Computed values

We ran r2SCAN meta-GGA on ScAl2 (space group P63/mmc, No. 194) and found that its Fermi-level DOS projected onto Sc 3d orbitals (per eV per Sc atom) is 1.03 and its Fermi-level DOS projected onto Al 3p orbitals (per eV per Al atom) is 0.23.